Simulation summary

cubic calcium(111)/hexagonal lanthanum(0001) interface, fit 2 | r2SCAN+rVV10 | work of separation 1.41 J/m² | shortest distance across 3.91 Å | contact potential -0.0836 eV
orthorhombic AlGaN2(100) [wurtzite (11-20)]/monoclinic AlGa3N4(010) [wurtzite (11-20)] interface | r2SCAN+rVV10 | work of separation 4.90 J/m² | shortest distance across 1.88 Å | interface dipole -0.24 eV
titanium(0001)/calcium fluoride (111) | r2SCAN+rVV10 (remark: this method failed a lab check: a work of adhesion's change between two substrates) | work of separation 0.84 J/m² | work of adhesion (at most twice the metal's surface energy) 0.84 J/m² | contact angle 131 degrees
hexagonal silver cobalt oxide (0001)/hafnium oxide (011) [Pbca] interface | r2SCAN+rVV10 | work of separation 1.16 J/m² | shortest distance across 2.09 Å | interface dipole 1.21 eV
P-6m2 MoP(10-10) on Pnma SrV2O6(100) | r2SCAN+rVV10 (remark: this method failed a lab check: work of separation) | work of separation 0.464 J/m²
P63mc AlN(10-10) on Fm-3m PbSe(100) | r2SCAN+rVV10 | work of separation 0.917 J/m² | shortest distance across 2.39 Å | interface dipole 0.191 eV
cubic indium antimonide (110)/half-Heusler HoNiSb(110) interface | r2SCAN+rVV10 | work of separation 1.81 J/m² | shortest distance across 2.62 Å | interface dipole 0.28 eV
P21/m Nb2Se3(10-1) on P63/mmc Mg(10-10) | r2SCAN+rVV10 | work of separation 0.816 J/m² | shortest distance across 2.54 Å | contact potential 1.18 eV
body-centered tetragonal indium(101)/hexagonal niobium nitride (10-12) interface, fit 3 | r2SCAN+rVV10 | work of separation 2.55 J/m² | shortest distance across 2.88 Å | contact potential -0.112 eV
tetragonal tungsten disilicide (001)/trigonal IrGe4(10-11) interface | r2SCAN+rVV10 | work of separation 3.12 J/m² | shortest distance across 2.37 Å | contact potential 0.00 eV
orthorhombic lanthanum gallate (001)/cubic silicon(100) interface, fit 4 | r2SCAN+rVV10 | work of separation 1.95 J/m² | shortest distance across 1.70 Å | interface dipole -1.94 eV
tetragonal Mn3Ga(001)/CsCl-type SmRh(100) interface | r2SCAN+rVV10 | work of separation 3.88 J/m² | shortest distance across 2.37 Å | contact potential 0.09 eV